Simulation summary

* Y5Al2Te (space group I4/mcm): DFT (r2SCAN) incompressibility 55 GPa
* AgYTeSe (space group Cmm2, no. 35): r2SCAN+rVV10 shifted to the HSE06 gap computed optical absorption onset relative to E_g 0.55 eV, absorption threshold for vertical transitions at α = 10 μm⁻¹ 2.56 eV, α_direct at λ = 589 nm 3.4 per μm, photovoltaic efficiency limit of a 0.5 μm film from direct optical transitions 16.9 %
* IrNi2Mg (space group Cmmm, no. 65): DFT (r2SCAN) elastic constant C11 296 GPa, elastic constant C12 186 GPa, elastic constant C13 99.2 GPa, elastic constant C22 242 GPa, elastic constant C23 158 GPa, elastic constant C33 343 GPa
* Ni(111)/diamond-structured C(110): r2SCAN+rVV10 with HSE06 band edges n-type barrier height 4.11 eV [expt.: Ni on C (diamond): Schottky barrier for electrons = 4.3 eV (film, (111) face, approximate; P-doped homoepitaxial, oxygen-terminated surface, Fermi level pinned, C-V)]